## ZrMn6AlIn5 in P-6m2
DFT (r2SCAN) results
unit cell volume: 242.7 Å³
number of atoms in the cell: 13

## Sn2AgHf in C2, no. 5
DFT (r2SCAN) results
volume of the unit cell (Z = 40): 3402 Å³

## Si2C3 in R-3m, no. 166
GFN1-xTB (tight binding) results
unit cell volume (hexagonal axes): 310.4 Å³
number of formula units Z: 6
volume per atom: 10.35 Å³

## beta-KBH4
r²SCAN+rVV10 results
unit cell volume: 139.4 Å³
number of formula units Z: 2
volume per atom: 11.62 Å³

## CdHgSSe in P3m1
Stillinger-Weber (force field) results
cell volume: 211.2 Å³
number of formula units Z: 2

## GaIr6Fe5 in C2/m, no. 12
PET-OMat-S (machine-learned potential) results
remark: not the ground state
unit cell volume: 306.1 Å³
number of atoms in the cell: 24

## SrZn2 in P63/mmc
DFT-PBEsol results
unit cell volume: 256.3 Å³
number of atoms in the cell: 12

## Fe6GeAs in R-3m, no. 166
DFT-PBEsol results
unit-cell volume (hexagonal axes, 24 atoms): 267.4 Å³

## OBr2 in I41/amd, no. 141
r²SCAN+D3(BJ) results
unit cell volume (24 atoms): 572.3 Å³
volume per atom: 23.85 Å³

## InMgAgS3 in Cc, no. 9
HSEsol results
volume of the unit cell: 561.1 Å³
number of atoms in the cell: 24

## CuPd6Co in C2/m, no. 12
DFT (r2SCAN) results
cell volume: 227.5 Å³
number of atoms in the cell: 16

## TiCa2O4 in Pbam, no. 55
hybrid DFT (HSE06) results
cell volume (Z = 2): 169.0 Å³
volume per atom: 12.07 Å³

## Sc5NbN4 in C2/m
DFT (r2SCAN) results
unit cell volume (Z = 2): 273.4 Å³
volume per atom: 13.67 Å³

## Cu25Ni2Hf5Li12 in Amm2, no. 38
DFT (r2SCAN) results
unit-cell volume: 1296 Å³
number of formula units Z: 2

## Hf5Cr in P4/mmm
PET-OMat-S (machine-learned potential) results
conventional cell volume (Z = 1): 123.3 Å³

## Ge2Ga2O5 in P-3m1
rev-vdW-DF2 results
volume of the unit cell: 107.0 Å³
number of atoms in the cell: 9